When the WTeSe/BiOBr vdW heterojunction is calculated with r²SCAN+rVV10 with HSE06 band edges (remark: this method failed a lab check: barrier for holes), the valence band discontinuity ΔEv (positive if higher in BiOBr) is -2.521 eV.
We ran r²SCAN+rVV10 with HSE06 band edges on SiH on ZrS2 (remark: unreliable, as it has next to no gap; this method failed a lab check: barrier for holes) and found that its valence band discontinuity ΔEv (positive if higher in ZrS2) is -1.47 eV.
When the GeS/SnSb2Te4 vdW heterojunction is calculated with r²SCAN+rVV10 with HSE06 band edges (remark: this method failed a lab check: barrier for holes), the valence band discontinuity ΔEv (positive if higher in SnSb2Te4) is 0.499 eV.
We ran r²SCAN+rVV10 with HSE06 band edges on the CdCl2/In2Se3-up vdW heterojunction (remark: this method failed a lab check: barrier for holes) and found that its valence band discontinuity ΔEv (positive if higher in In2Se3-up) is 2.04 eV.
When the MoSTe/SnS2 vdW heterojunction is calculated with r²SCAN+rVV10 with HSE06 band edges (remark: unreliable, as it has next to no gap; this method failed a lab check: barrier for holes), the valence band discontinuity ΔEv (positive if higher in SnS2) is -2.044 eV.
When the WSi2N4/HgI2 vdW heterojunction is calculated with r²SCAN+rVV10 with HSE06 band edges (remark: this method failed a lab check: barrier for holes), the valence band discontinuity ΔEv (positive if higher in HgI2) is -0.785 eV.
We ran r²SCAN+rVV10 with HSE06 band edges on ZrSe3 on PtTe2 (remark: unreliable, as it has next to no gap; this method failed a lab check: barrier for holes) and found that its valence band discontinuity ΔEv (positive if higher in PtTe2) is 1.080 eV.
We ran r²SCAN+rVV10 with HSE06 band edges on the HfS3/WSSe vdW heterojunction (remark: this method failed a lab check: barrier for holes) and found that its valence band discontinuity ΔEv (positive if higher in WSSe) is 1.299 eV.
We ran r²SCAN+rVV10 with HSE06 band edges on the PtTeSe/WSSe vdW heterojunction (remark: this method failed a lab check: barrier for holes) and found that its valence band discontinuity ΔEv (positive if higher in WSSe) is 0.348 eV.
We ran r²SCAN+rVV10 with HSE06 band edges on the ZrSe2/SiH vdW heterojunction (remark: this method failed a lab check: barrier for holes) and found that its valence band discontinuity ΔEv (positive if higher in SiH) is 0.461 eV.
When the MoSe2/SnSb2Te4 vdW heterojunction is calculated with r²SCAN+rVV10 with HSE06 band edges (remark: this method failed a lab check: barrier for holes), the valence band discontinuity ΔEv (positive if higher in SnSb2Te4) is 0.602 eV.
When the Sb2Te2Se/SnS2 vdW heterojunction is calculated with r²SCAN+rVV10 with HSE06 band edges (remark: this method failed a lab check: barrier for holes), the valence band discontinuity ΔEv (positive if higher in SnS2) is -2.03 eV.
We ran r²SCAN+rVV10 with HSE06 band edges on the PtSe2/ZnPS3 vdW heterojunction (remark: this method failed a lab check: barrier for holes) and found that its valence band discontinuity ΔEv (positive if higher in ZnPS3) is -0.978 eV.
We ran r²SCAN+rVV10 with HSE06 band edges on the PtSe2/WS2 vdW heterojunction (remark: this method failed a lab check: barrier for holes) and found that its valence band discontinuity ΔEv (positive if higher in WS2) is 0.00642 eV.
When the MoSe2/GeSe vdW heterojunction is calculated with r²SCAN+rVV10 with HSE06 band edges (remark: this method failed a lab check: barrier for holes), the valence band discontinuity ΔEv (positive if higher in GeSe) is 0.577 eV.
We ran r²SCAN+rVV10 with HSE06 band edges on the WSSe/SiH vdW heterojunction (remark: this method failed a lab check: barrier for holes) and found that its valence band discontinuity ΔEv (positive if higher in SiH) is -0.332 eV.
When the PtSTe/MoSe2 vdW heterojunction is calculated with r²SCAN+rVV10 with HSE06 band edges (remark: this method failed a lab check: barrier for holes), the valence band discontinuity ΔEv (positive if higher in MoSe2) is -0.598 eV.
When GaSe on MoSe2 is calculated with r²SCAN+rVV10 with HSE06 band edges (remark: this method failed a lab check: barrier for holes), the valence band discontinuity ΔEv (positive if higher in MoSe2) is 0.723 eV.
We ran r²SCAN+rVV10 with HSE06 band edges on MgAl2S4 on ZrNCl (remark: this method failed a lab check: barrier for holes) and found that its valence band discontinuity ΔEv (positive if higher in ZrNCl) is -1.487 eV.
When the CdCl2/HfS2 vdW heterojunction is calculated with r²SCAN+rVV10 with HSE06 band edges (remark: this method failed a lab check: barrier for holes), the valence band discontinuity ΔEv (positive if higher in HfS2) is 2.03 eV.